First-principles data

IrRuNa4O6 (C2, #5); MACE-MPA-0 (machine-learned potential); cell volume (24 atoms): 283.4 Å³; volume per atom: 11.81 Å³
SmSb2O4Br (P4/mmm, #123); r2SCAN meta-GGA; cell volume: 133.8 Å³; number of formula units Z: 1
NiRuMo (C2/m, #12); MACE-MPA-0 (machine-learned potential); cell volume: 161.8 Å³; number of atoms in the cell: 12
Pb3ZnSe4 (R-3m); GFN1-xTB (tight binding); cell volume (hexagonal axes, 24 atoms): 597.7 Å³; volume per atom: 24.90 Å³